Calculated properties

At the the study of adsorption in HSE06 (starting from r²SCAN's structures) level, the double perovskite Ba2ZnUO6(110) surface shows a H adsorption energy (HSE06) of -0.85 eV.